HfSSe on PtSeS
functional: HSE06 with r2SCAN's spin-orbit shift
computed energy gap of PtSeS: 2.11 eV
computed energy gap of HfSSe: 1.41 eV

ZrNCl/antimonene vdW heterojunction
functional: HSE06 with r2SCAN's spin-orbit shift
computed energy gap of antimonene: 1.47 eV
computed energy gap of ZrNCl: 2.88 eV

MoTeS/PbI2 vdW heterojunction
functional: HSE06 with r2SCAN's spin-orbit shift
computed energy gap of PbI2: 2.54 eV
computed energy gap of MoTeS: 1.49 eV

PdS2/SnSe2 vdW heterojunction
functional: HSE06 with r2SCAN's spin-orbit shift
computed energy gap of SnSe2: 1.452 eV
computed energy gap of PdS2: 2.214 eV

MoSeS/W0.25Mo0.75Se2 vdW heterojunction
functional: HSE06 with r2SCAN's spin-orbit shift
computed energy gap of W0.25Mo0.75Se2: 1.78 eV
computed energy gap of MoSeS: 1.94 eV

WSi2N4/BiI3 vdW heterojunction
functional: HSE06 with r2SCAN's spin-orbit shift
computed energy gap of BiI3: 2.164 eV
computed energy gap of WSi2N4: 2.730 eV

WSeS on SnSe2
functional: HSE06 with r2SCAN's spin-orbit shift
computed energy gap of SnSe2: 1.45 eV
computed energy gap of WSeS: 1.90 eV

BiTeCl/In2Se3-oct vdW heterojunction
functional: HSE06 with r2SCAN's spin-orbit shift
computed energy gap of In2Se3-oct: 1.50 eV

PtTeS on MoS2
functional: HSE06 with r2SCAN's spin-orbit shift
computed energy gap of MoS2: 2.074 eV
computed energy gap of PtTeS: 1.230 eV

MoTeSe on Mo0.5W0.5Te2
functional: HSE06 with r2SCAN's spin-orbit shift
computed energy gap of Mo0.5W0.5Te2: 1.286 eV
computed energy gap of MoTeSe: 1.592 eV